Simulation summary

GW (G0W0 from r2SCAN) predicts that monoclinic wolframite-type copper tungstate has a quasiparticle weight at valence top of 0.66 and a quasiparticle weight at conduction bottom of 0.65.

GW (G0W0 from r2SCAN) predicts that stannite copper manganese tin sulfide (I-42m) has a quasiparticle weight at valence top of 0.69 and a quasiparticle weight at conduction bottom of 0.76.

GW (G0W0 from r2SCAN) gives trigonal InCoTeO6 (P312) a quasiparticle weight at valence top of 0.70 and a quasiparticle weight at conduction bottom of 0.81.